First-principles data

With hybrid DFT (HSE06), we obtain for Mn₂FeAl₃ [P4/mmm] (remark: doubtful: the cells may be in different spin or electronic states, so their differences needn't come from the stated change) a magnetic moment of 6.96 μB/formula unit. Calculations on VSn4S10 [P-3m1] with rev-vdW-DF2 (remark: another spin order may be lower) yield a magnetic moment of 1.01 μB/formula unit. Calculations on NbV₉O₁₀ [I4₁/a] with r2SCAN+U yield a magnetic moment of 0.00 μB/formula unit. Calculations on Cs₂Sr₃Ti₄O₁₁F₂ [Fmm2] with DFT (r2SCAN) yield a magnetic moment of 0.00 μB/formula unit. Calculations on o'-P₂O₅ [Pnma] with DFT (r2SCAN) yield a magnetic moment of 0.00 μB/formula unit. With RPBE, we obtain for filled skutterudite LaOs₄Sb₁₂ a magnetic moment of 0.00 μB/formula unit. With DFT (r2SCAN), we obtain for BaPdHfS3 [Ama2] a magnetic moment of 0.00 μB/formula unit. Calculations on Rb₂BiTe₂ [Cmc2₁] with r2SCAN+rVV10 yield a magnetic moment of 0.00 μB/formula unit. With DFT (r2SCAN), we obtain for EuRhO3 [Pnma] a magnetic moment of 6.0 μB/formula unit. With r2SCAN+U, we obtain for Be₁₁CrO₁₂ [P4₂/mmc] a magnetic moment of 0.00 μB/formula unit. With DFT (r2SCAN), we obtain for CaBiAlO₄ [I4mm] a magnetic moment of 0.00 μB/formula unit. Calculations on WP2O7 [P21] with r2SCAN+U yield a magnetic moment of 2.0 μB/formula unit. Calculations on ZrBr₃ [C2/m] with optB86b-vdW yield a magnetic moment of 0.00 μB/formula unit. Calculations on Fe₂RhAu₅Al₄ [I4/mmm] with DFT-PBEsol (remark: another spin order may be lower) yield a magnetic moment of 5.57 μB/formula unit. With hybrid DFT (HSE06), we obtain for BaCd₂As₂ [I4/mmm] a magnetic moment of 0.00 μB/formula unit. With PBEsol+SOC, we obtain for CoAl4As4Se [R3m] (remark: another spin order may be lower) a magnetic moment of 2.78 μB/formula unit. Calculations on MnCo6 [Cmcm] with DFT-PBE (remark: doubtful; another spin order may be lower) yield a magnetic moment of 6.54 μB/formula unit. With hybrid DFT (HSE06), we obtain for CuMoO₄ [C2/c] a magnetic moment of 1.00 μB/formula unit. Calculations on H₂MnO₂ [C2/m] with LDA+U yield a magnetic moment of 0.00 μB/formula unit. With r2SCAN+U, we obtain for CoScZrO₅ [P2₁] a magnetic moment of 0.00 μB/formula unit. With DFT (r2SCAN), we obtain for Hf3Co2Ru [P-3m1] a magnetic moment of 2.06 μB/formula unit. Calculations on AgCdGaTe₃ [I4̄2d] with DFT (r2SCAN) yield a magnetic moment of 0.00 μB/formula unit. With DFT (r2SCAN), we obtain for PbSiO3 [Pnma] a magnetic moment of 0.00 μB/formula unit. With hybrid DFT (HSE06), we obtain for CuZn₃InS₅ [P1] a magnetic moment of 0.00 μB/formula unit.